Mg2Ga (Cmcm) was studied in DFT-r2SCAN, where its plasma energy equals 6.68 eV, its square root of the mean-square Fermi velocity equals 9.95 ×10⁵ m/s, its ρλ equals 11.9 ×10⁻¹⁶ Ω m², its lowest plasma frequency ωp equals 5.09 eV, its maximum plasma frequency equals 8.00 eV and its figure of merit ρλ along the optimal transport axis equals 9.28 ×10⁻¹⁶ Ω m².

Within DFT-r2SCAN, La2Mg7 (R-3m) is found to have a plasma energy of 2.77 eV, a square root of the mean-square Fermi velocity of 3.26 ×10⁵ m/s, a ρλ of 22.3 ×10⁻¹⁶ Ω m², a lowest plasma frequency ωp of 2.66 eV, a maximum plasma frequency of 2.96 eV and a figure of merit ρλ along the optimal transport axis of 19.5 ×10⁻¹⁶ Ω m².

Within DFT-r2SCAN, palladium copper gallium arsenide (Pd₄CuGaAs) (No. 123) is found to have a plasma energy of 5.24 eV, a square root of the mean-square Fermi velocity of 6.55 ×10⁵ m/s, a ρλ of 13.4 ×10⁻¹⁶ Ω m², a lowest plasma frequency ωp of 4.77 eV, a maximum plasma frequency of 6.08 eV and a figure of merit ρλ along the optimal transport axis of 10.9 ×10⁻¹⁶ Ω m².

Within DFT-r2SCAN, α-cerium is found to have a plasma energy of 4.69 eV, a square root of the mean-square Fermi velocity of 3.74 ×10⁵ m/s and a ρλ of 9.46 ×10⁻¹⁶ Ω m².

Within DFT-r2SCAN, intermetallic CaPd₄CuSn₂ (No. 166) is found to have a plasma energy of 5.89 eV, a square root of the mean-square Fermi velocity of 7.76 ×10⁵ m/s, a ρλ of 11.4 ×10⁻¹⁶ Ω m², a lowest plasma frequency ωp of 4.66 eV, a maximum plasma frequency of 6.41 eV and a figure of merit ρλ along the optimal transport axis of 9.83 ×10⁻¹⁶ Ω m².

Within DFT-r2SCAN, SrPt2Zn9 (I41/amd) is found to have a plasma energy of 3.51 eV, a square root of the mean-square Fermi velocity of 3.72 ×10⁵ m/s, a ρλ of 17.3 ×10⁻¹⁶ Ω m², a lowest plasma frequency ωp of 3.43 eV, a maximum plasma frequency of 3.68 eV and a figure of merit ρλ along the optimal transport axis of 15.7 ×10⁻¹⁶ Ω m².

TbPuPBr2 (P3m1) was studied in r²SCAN+rVV10, where its plasma energy equals 1.68 eV, its square root of the mean-square Fermi velocity equals 3.13 ×10⁵ m/s, its ρλ equals 65.2 ×10⁻¹⁶ Ω m², its lowest plasma frequency ωp equals 0.35 eV, its maximum plasma frequency equals 2.04 eV and its figure of merit ρλ along the optimal transport axis equals 44.1 ×10⁻¹⁶ Ω m².

Within DFT-r2SCAN, Y₄CAsSe₂ (No. 10) is found to have a plasma energy of 3.57 eV, a square root of the mean-square Fermi velocity of 6.81 ×10⁵ m/s, a ρλ of 26.9 ×10⁻¹⁶ Ω m², a lowest plasma frequency ωp of 3.28 eV, a maximum plasma frequency of 3.77 eV and a figure of merit ρλ along the optimal transport axis of 25.3 ×10⁻¹⁶ Ω m².

intermetallic ScZnAl (No. 71) was studied in DFT-r2SCAN, where its plasma energy equals 4.69 eV, its square root of the mean-square Fermi velocity equals 5.16 ×10⁵ m/s, its ρλ equals 12.4 ×10⁻¹⁶ Ω m², its lowest plasma frequency ωp equals 4.57 eV, its maximum plasma frequency equals 4.77 eV and its figure of merit ρλ along the optimal transport axis equals 12.1 ×10⁻¹⁶ Ω m².

Within DFT-r2SCAN, intermetallic Ho₂Pt (No. 62) is found to have a plasma energy of 2.65 eV, a square root of the mean-square Fermi velocity of 2.73 ×10⁵ m/s, a ρλ of 20.5 ×10⁻¹⁶ Ω m², a lowest plasma frequency ωp of 1.94 eV, a maximum plasma frequency of 3.20 eV and a figure of merit ρλ along the optimal transport axis of 14.1 ×10⁻¹⁶ Ω m².

Within DFT-r2SCAN, SrPdPtAl5 (Imm2) is found to have a plasma energy of 4.87 eV, a square root of the mean-square Fermi velocity of 7.67 ×10⁵ m/s, a ρλ of 17.4 ×10⁻¹⁶ Ω m², a lowest plasma frequency ωp of 4.32 eV, a maximum plasma frequency of 5.53 eV and a figure of merit ρλ along the optimal transport axis of 14.0 ×10⁻¹⁶ Ω m².

yttrium iridium zinc carbide (Y₂IrZnC) (No. 123) was studied in DFT-r2SCAN, where its plasma energy equals 4.03 eV, its square root of the mean-square Fermi velocity equals 4.66 ×10⁵ m/s, its ρλ equals 16.0 ×10⁻¹⁶ Ω m², its lowest plasma frequency ωp equals 3.88 eV, its maximum plasma frequency equals 4.32 eV and its figure of merit ρλ along the optimal transport axis equals 13.9 ×10⁻¹⁶ Ω m².

Within DFT-r2SCAN, intermetallic SrAu₄Ga₂Al (No. 166) is found to have a plasma energy of 5.70 eV, a square root of the mean-square Fermi velocity of 9.42 ×10⁵ m/s, a ρλ of 15.2 ×10⁻¹⁶ Ω m², a lowest plasma frequency ωp of 2.61 eV, a maximum plasma frequency of 6.74 eV and a figure of merit ρλ along the optimal transport axis of 11.3 ×10⁻¹⁶ Ω m².

calcium cobalt rhodium arsenide (CaCo₃Rh₃As₄) (No. 187) was studied in DFT-r2SCAN, where its plasma energy equals 1.52 eV, its square root of the mean-square Fermi velocity equals 1.75 ×10⁵ m/s, its ρλ equals 40.5 ×10⁻¹⁶ Ω m², its lowest plasma frequency ωp equals 1.29 eV, its maximum plasma frequency equals 1.63 eV and its figure of merit ρλ along the optimal transport axis equals 36.5 ×10⁻¹⁶ Ω m².

Within r²SCAN+rVV10, USe₂Br (No. 63) is found to have a plasma energy of 1.83 eV, a square root of the mean-square Fermi velocity of 3.13 ×10⁵ m/s, a ρλ of 49.8 ×10⁻¹⁶ Ω m², a lowest plasma frequency ωp of 0.10 eV, a maximum plasma frequency of 2.56 eV and a figure of merit ρλ along the optimal transport axis of 25.8 ×10⁻¹⁶ Ω m².

titanium rhodium arsenide (TiRhAs) (No. 189) was studied in DFT-r2SCAN, where its plasma energy equals 1.66 eV, its square root of the mean-square Fermi velocity equals 1.97 ×10⁵ m/s, its ρλ equals 37.1 ×10⁻¹⁶ Ω m², its lowest plasma frequency ωp equals 1.61 eV, its maximum plasma frequency equals 1.77 eV and its figure of merit ρλ along the optimal transport axis equals 32.8 ×10⁻¹⁶ Ω m².

intermetallic Ca₃Pd₆Sn₅ (No. 59) was studied in DFT-r2SCAN, where its plasma energy equals 3.46 eV, its square root of the mean-square Fermi velocity equals 4.71 ×10⁵ m/s, its ρλ equals 21.2 ×10⁻¹⁶ Ω m², its lowest plasma frequency ωp equals 2.63 eV, its maximum plasma frequency equals 4.59 eV and its figure of merit ρλ along the optimal transport axis equals 13.2 ×10⁻¹⁶ Ω m².

Within DFT-r2SCAN, thulium chromium carbide (Tm₂Cr₂C₃) (No. 12) is found to have a plasma energy of 2.16 eV, a square root of the mean-square Fermi velocity of 2.57 ×10⁵ m/s, a ρλ of 28.0 ×10⁻¹⁶ Ω m², a lowest plasma frequency ωp of 1.48 eV, a maximum plasma frequency of 2.99 eV and a figure of merit ρλ along the optimal transport axis of 15.0 ×10⁻¹⁶ Ω m².

Hf4Fe3Ni (Pmmm) was studied in DFT-r2SCAN, where its plasma energy equals 4.36 eV, its square root of the mean-square Fermi velocity equals 4.93 ×10⁵ m/s, its ρλ equals 13.2 ×10⁻¹⁶ Ω m², its lowest plasma frequency ωp equals 3.91 eV, its maximum plasma frequency equals 4.76 eV and its figure of merit ρλ along the optimal transport axis equals 10.9 ×10⁻¹⁶ Ω m².

Within DFT-r2SCAN, intermetallic Ti₃CrNi₁₂ (No. 123) is found to have a plasma energy of 2.40 eV, a square root of the mean-square Fermi velocity of 1.89 ×10⁵ m/s, a ρλ of 28.4 ×10⁻¹⁶ Ω m², a lowest plasma frequency ωp of 1.99 eV, a maximum plasma frequency of 2.58 eV and a figure of merit ρλ along the optimal transport axis of 21.9 ×10⁻¹⁶ Ω m².

Ca4Pd5As5 (Cmcm) was studied in DFT-r2SCAN, where its plasma energy equals 2.91 eV, its square root of the mean-square Fermi velocity equals 4.34 ×10⁵ m/s, its ρλ equals 27.3 ×10⁻¹⁶ Ω m², its lowest plasma frequency ωp equals 2.22 eV, its maximum plasma frequency equals 3.79 eV and its figure of merit ρλ along the optimal transport axis equals 16.5 ×10⁻¹⁶ Ω m².

intermetallic CaPtZn (No. 194) was studied in DFT-r2SCAN, where its plasma energy equals 5.67 eV, its square root of the mean-square Fermi velocity equals 8.52 ×10⁵ m/s, its ρλ equals 13.6 ×10⁻¹⁶ Ω m², its lowest plasma frequency ωp equals 4.48 eV, its maximum plasma frequency equals 6.18 eV and its figure of merit ρλ along the optimal transport axis equals 11.7 ×10⁻¹⁶ Ω m².

Within DFT-r2SCAN, intermetallic Sc₆AgZn₃ (No. 11) is found to have a plasma energy of 1.41 eV, a square root of the mean-square Fermi velocity of 1.34 ×10⁵ m/s, a ρλ of 36.8 ×10⁻¹⁶ Ω m², a lowest plasma frequency ωp of 1.36 eV, a maximum plasma frequency of 1.47 eV and a figure of merit ρλ along the optimal transport axis of 34.1 ×10⁻¹⁶ Ω m².

Co2AlGe (P4/mmm) was studied in DFT-r2SCAN, where its plasma energy equals 5.67 eV, its square root of the mean-square Fermi velocity equals 7.14 ×10⁵ m/s, its ρλ equals 11.2 ×10⁻¹⁶ Ω m², its lowest plasma frequency ωp equals 5.20 eV, its maximum plasma frequency equals 5.90 eV and its figure of merit ρλ along the optimal transport axis equals 10.4 ×10⁻¹⁶ Ω m².

Within DFT-r2SCAN, A15 Nb3Si (Pm-3n) is found to have a plasma energy of 3.94 eV, a square root of the mean-square Fermi velocity of 2.84 ×10⁵ m/s and a ρλ of 9.52 ×10⁻¹⁶ Ω m².